DFT results

Compound	Space group	System	Functional	Remark	Surface IP [eV]
tetragonal ZnBeSi₂N₄	I4̄	(110) surface plane, N-terminated, with BeSi beneath, from the bulk band edges	r²SCAN	-	7.09
La2SiO5	C2/c	(001) surface, ending in La over O, from the bulk band edges	r²SCAN	-	5.07
CaGa2S4	Fddd	(001) surface, ending in half a plane of Ca over S, Ga2S2, S and Ca, from the bulk band edges	r²SCAN	-	5.10
AgInP2Se6	P-31c	sheet, 2 layers	HSE06+D3	-	6.05
trigonal Y₂O₂(CN₂)	P3̄m1	(101̄1) surface plane	r²SCAN	-	5.65
alpha-BeSO₄	-	(100) surface plane	r²SCAN	-	9.10
tetragonal copper iron sulfide (CuFeS₂)	I4̄2d	(110) surface plane, CuFeS₂-terminated, with CuFeS₂ beneath, from the bulk band edges	r²SCAN	-	6.05
rhombohedral magnesium zinc selenide (Mg₄ZnSe₅)	R3m	(112̄0) surface plane, Mg₄ZnSe₅-terminated, with Mg₄ZnSe₅ beneath, from the bulk band edges	r²SCAN+rVV10	-	6.28
half-Heusler ScNiSb	F4̄3m	(110) surface plane, 6.4 Å thick	HSE06	doubtful: the run may have ended in a false, metastable or unconverged electronic or spin state	3.98
cubic strontium zirconium oxide (Sr₆ZrO₈)	Fm3̄m	(210) surface plane, O-terminated, with Sr₄O₂ beneath, from the bulk band edges	HSE06	-	4.83
K2MnP2S6	P21/c	(010) surface, ending in K over S, from the bulk band edges	HSE06	-	5.12
monoclinic lead tin sulfide (Pb₃SnS₄)	P2₁/m	(010) surface plane, 6.2 Å thick	r²SCAN+rVV10	-	4.38
hexagonal Zn₃Se₂Te	P6₃mc	(101̄0) surface plane, 3.5 Å thick	r²SCAN	-	5.55
trigonal magnesium zinc oxide (MgZnO₂)	P3m1	(112̄0) surface plane, MgZnO₂-terminated, with MgZnO₂ beneath, from the bulk band edges	r²SCAN	-	5.77
orthorhombic barium silver telluride (BaAg₂Te₂)	Pnma	(210) surface plane, Te-terminated, with Te and Ba beneath, from the bulk band edges	HSE06	-	4.81
MgReO3	P-1	(001) surface	r²SCAN	-	3.09
tetragonal BeZnSi₂P₄	I4̄	(101) surface plane, terminated by a half-occupied layer of Zn, with P beneath, from the bulk band edges	r²SCAN	-	5.52
trigonal strontium ruthenium oxide (SrRu₂O₆)	P3̄1m	(101̄1) surface plane, terminated by 2 O, with Ru beneath, from the bulk band edges	r²SCAN	-	6.07
wurtzite-derived Mg₂PN₃	-	(110) surface plane, N-terminated, with MgPN beneath, from the bulk band edges	r²SCAN	-	5.49
rhombohedral CuSiAsS	R3m	(112̄0) surface plane, 7.5 Å thick	HISS	-	6.10
B1 SrO	-	(100) surface plane	r²SCAN+rVV10	-	3.78
beta-MoSi₂	P6₂22	(101̄1) surface plane, Si-terminated, with MoSi beneath, from the bulk band edges	HSE06	-	4.50
clinopyroxene CaCoSi₂O₆	-	(110) surface plane, terminated by O (out of SiO₂), with SiO (out of SiO₂) and O beneath, from the bulk band edges	r²SCAN+U	-	7.18
monoclinic cesium potassium manganese fluoride (Cs₂KMn₃F₁₂)	C2/c	(111) surface plane, terminated by CsF (out of CsF₂), with F, CsF (out of CsF₂) and F beneath, from the bulk band edges	r²SCAN+U	-	6.25
monoclinic Cs₃(HSeO₄)(SeO₄)	P2₁/m	(101) surface plane, terminated by 2 O (out of SeO₂), with Cs, Se (out of SeO₂) and O beneath, from the bulk band edges	HSE06	-	7.87
Rb2CrF5	Pnma	(100) surface, ending in Rb (out of RbCr) over 2 F, F, Cr (out of RbCr), Rb2F4 and RbCr, from the bulk band edges	HSE06	-	6.96
monoclinic BaSi₂O₄(OH)₂·2H₂O	P2₁/c	(100) surface plane, terminated by H (out of OH), with a half-occupied layer of O₂H₂, H, O (out of OH) and O beneath, from the bulk band edges	HSE06	-	7.20
hexagonal Nd(ClO₄)₃	P6₃/m	(101̄0) surface plane, terminated by a half-occupied layer of O, with a half-occupied layer of O and Cl beneath, from the bulk band edges	HSE06	4f levels left out	10.22
EuFCl	P4/nmm	(100) surface, 6.0 Å film	PBEsol	-	2.39
monoclinic bismuth copper magnesium sulfide (BiCuMgS₃)	P2₁/m	(001) surface plane, S-terminated, with S and Mg beneath, from the bulk band edges	r²SCAN	-	5.16
monoclinic lanthanum nickel manganese oxide (La₂NiMnO₆)	P2₁/c	(112̄) surface plane	r²SCAN+U	-	5.91
cubic cesium sodium indium fluoride (Cs₂NaInF₆)	Fm3̄m	(110) surface plane, terminated by 2 F, with Cs₂NaInF₂ beneath, from the bulk band edges	r²SCAN	-	8.75